First-principles data

Task: estimate the BEEF-vdW result for SrPb₄Se₅ (Immm).
Answer: conventional cell volume (Z = 2) 623.3 Å³ and volume per atom 31.17 Å³

Task: estimate the r2SCAN meta-GGA result for Pd₂Co₂GeSi (P6̄m2) (remark: not the ground state; doubtful).
Answer: unit-cell volume (6 atoms) 79.42 Å³

Task: estimate the PBE+D3(BJ) result for CdI2-type PtSe₂.
Answer: cell volume 59.33 Å³ and number of atoms in the cell 3

Task: estimate the DFT (PBEsol) result for CaSrF₂ (R3̄m).
Answer: volume of the unit cell (hexagonal axes) 261.4 Å³, number of formula units Z 3 and volume per atom 21.78 Å³

Q: What does SevenNet-0 (machine-learned potential) give for Rb3NbO8 (I-42m)?
A: The conventional cell volume is 432.9 Å³ and the number of atoms in the cell is 24.

Task: estimate the LAK result for Ba₂MoWO₆ (Fm3̄m).
Answer: conventional cell volume 561.3 Å³ and number of formula units Z 4

Q: What does r2SCAN meta-GGA give for Au₂Cu₂InSn (I4mm)?
A: The volume of the conventional unit cell (12 atoms) is 214.9 Å³ and the volume per atom is 17.91 Å³.

Q: What does DFT (PBEsol) give for Pb2ZnSSe2 (Cmc21)?
A: The cell volume is 628.1 Å³ and the number of formula units Z is 4.

Task: estimate the PET-OMat-S (machine-learned potential) result for Cu₂MnSiS₃Te (Cm) (remark: not the ground state).
Answer: unit-cell volume (Z = 2) 327.0 Å³ and volume per atom 20.44 Å³

Task: estimate the r2SCAN+D3(BJ) result for Mg₅InAl (P4/mmm).
Answer: unit cell volume (7 atoms) 158.7 Å³

Q: What does SevenNet-0 (machine-learned potential) give for Nb₂O₅ (Pmmn)?
A: The cell volume (14 atoms) is 206.0 Å³.

Task: estimate the DFT (PBEsol) result for NiAu₂CuSn₂ (Immm).
Answer: cell volume (Z = 2) 207.4 Å³

Q: What does DFT (PBEsol) give for CaPdZn₂Ge (Imm2)?
A: The conventional cell volume is 181.9 Å³ and the number of atoms in the cell is 10.

Q: What does DFT (PBEsol) give for Cd₅SSe₄ (Cm)?
A: The unit cell volume (20 atoms) is 550.6 Å³.

Task: estimate the PET-OMat-S (machine-learned potential) result for Mg3Cu3P4 (P-43m).
Answer: unit cell volume (Z = 1) 180.2 Å³

Task: estimate the PET-OMat-S (machine-learned potential) result for Cu2ZnGeTe4 (I-42m).
Answer: unit cell volume (16 atoms) 448.2 Å³

Task: estimate the PET-OMat-S (machine-learned potential) result for TiTaSi (P4/nmm).
Answer: unit cell volume (Z = 2) 100.5 Å³

Task: estimate the DFT-LDA result for Ag₂Al (Fm3̄m).
Answer: cell volume 213.6 Å³, number of formula units Z 4 and volume per atom 17.80 Å³

Q: What does HSE06 hybrid DFT give for Ga₂Al₂NP₃ (Cm)?
A: The cell volume is 280.2 Å³, the number of atoms in the cell is 16 and the volume per atom is 17.51 Å³.

Task: estimate the OFR2 result for PaPb₃ (Pm3̄m).
Answer: unit cell volume 106.8 Å³ and number of atoms in the cell 4

Q: What does DFT (PBEsol) give for ZrTiGe₂O₈ (I4̄)?
A: The unit cell volume is 237.6 Å³, the number of formula units Z is 2 and the volume per atom is 9.900 Å³.

Q: What does optB86b-vdW give for LiSr2CuO4 (P4/mmm)?
A: The unit cell volume is 105.5 Å³ and the number of atoms in the cell is 8.

Q: What does r2SCAN+D4 give for LiAlS₂ (R3̄m)?
A: The unit-cell volume (hexagonal axes) is 231.2 Å³, the number of atoms in the cell is 12 and the volume per atom is 19.27 Å³.

Task: estimate the HSE06 hybrid DFT result for Ca₂Ag₃AuIn₂ (P4̄m2).
Answer: unit-cell volume (8 atoms) 174.8 Å³